{"formula": "Dy₃S₈Tl₄Tm", "sg": "R3̄m", "xc": "r2SCAN+rVV10 shifted to the HSE06 gap", "RI (long-wavelength limit)": 2.59, "optical dielectric constant": 6.69, "optical constant n at 589 nm": 2.76, "double refraction at long wavelengths": 0.083, "birefringence at 589 nm": 0.103, "direct absorption onset at α = 1 μm⁻¹ [eV]": 3.27}
{"formula": "CdF₅Fe", "sg": "C2/c", "xc": "r2SCAN+U shifted to the HSE06 gap", "RI (long-wavelength limit)": 1.54, "optical dielectric constant": 2.37, "optical constant n at 589 nm": 1.56, "double refraction at long wavelengths": 0.047, "birefringence at 589 nm": 0.053, "Abbe number (ν_d)": 41}
{"formula": "BiCl₆Sb", "sg": "P1", "xc": "r2SCAN+rVV10 shifted to the HSE06 gap", "RI (long-wavelength limit)": 2.06, "optical dielectric constant": 4.24, "optical constant n at 589 nm": 2.15, "double refraction at long wavelengths": 0.151, "birefringence at 589 nm": 0.192, "Abbe number (ν_d)": 16}
{"formula": "MgNi₄O₈", "sg": "R3̄m", "xc": "r2SCAN+U shifted to the HSE06 gap", "RI (long-wavelength limit)": 2.57, "optical dielectric constant": 6.62, "optical constant n at 589 nm": 2.85, "double refraction at long wavelengths": 0.349, "birefringence at 589 nm": 0.464, "direct absorption onset at α = 1 μm⁻¹ [eV]": 2.71}
{"formula": "Tl₃CmS₃", "sg": "P2₁/m", "xc": "r2SCAN+rVV10 shifted to the HSE06 gap", "RI (long-wavelength limit)": 2.78, "optical dielectric constant": 7.75, "optical constant n at 589 nm": 3.19, "double refraction at long wavelengths": 0.060, "birefringence at 589 nm": 0.147, "direct absorption onset at α = 1 μm⁻¹ [eV]": 2.24}
{"formula": "K2PoTeO6", "sg": "Fm-3m", "xc": "r2SCAN shifted to the HSE06 gap + SOC", "RI (long-wavelength limit)": 2.22, "optical dielectric constant": 4.92, "optical constant n at 589 nm": 2.37, "direct absorption onset at α = 1 μm⁻¹ [eV]": 3.14, "computed absorption onset relative to the band gap [eV]": 1.41, "direct absorption onset at α = 10 μm⁻¹ [eV]": 3.38}
{"formula": "Li₃Mn₂S₆Ta", "sg": "C2/m", "xc": "r2SCAN shifted to the HSE06 gap", "RI (long-wavelength limit)": 2.86, "optical dielectric constant": 8.17, "optical constant n at 589 nm": 3.34, "double refraction at long wavelengths": 0.390, "birefringence at 589 nm": 0.637, "direct absorption onset at α = 1 μm⁻¹ [eV]": 1.54}
{"formula": "BaCuSe₃Y", "sg": "Cmcm", "xc": "r2SCAN+rVV10 shifted to the HSE06 gap", "RI (long-wavelength limit)": 2.55, "optical dielectric constant": 6.52, "optical constant n at 589 nm": 2.76, "double refraction at long wavelengths": 0.074, "birefringence at 589 nm": 0.089, "direct absorption onset at α = 1 μm⁻¹ [eV]": 2.50}
{"formula": "BaAg2S2", "sg": "I41/amd", "xc": "r2SCAN+rVV10 shifted to the HSE06 gap", "RI (long-wavelength limit)": 2.33, "optical dielectric constant": 5.43, "optical constant n at 589 nm": 2.47, "double refraction at long wavelengths": 0.049, "birefringence at 589 nm": 0.041, "Abbe number (ν_d)": 12}
{"formula": "BaBr₄Cu", "sg": "I4̄m2", "xc": "r2SCAN+rVV10 shifted to the HSE06 gap", "RI (long-wavelength limit)": 1.91, "optical dielectric constant": 3.67, "optical constant n at 589 nm": 2.44, "double refraction at long wavelengths": 0.349, "birefringence at 589 nm": 1.032, "direct absorption onset at α = 1 μm⁻¹ [eV]": 2.22}
{"formula": "Br₂ClFr₃", "sg": "P3̄m1", "xc": "r2SCAN+rVV10 shifted to the HSE06 gap", "RI (long-wavelength limit)": 1.64, "optical dielectric constant": 2.70, "optical constant n at 589 nm": 1.67, "double refraction at long wavelengths": 0.002, "birefringence at 589 nm": 0.002, "Abbe number (ν_d)": 39}
{"formula": "BeO₆Sb₂", "sg": "P4₂/mnm", "xc": "r2SCAN shifted to the HSE06 gap", "RI (long-wavelength limit)": 1.94, "optical dielectric constant": 3.78, "optical constant n at 589 nm": 1.98, "double refraction at long wavelengths": 0.086, "birefringence at 589 nm": 0.085, "Abbe number (ν_d)": 41}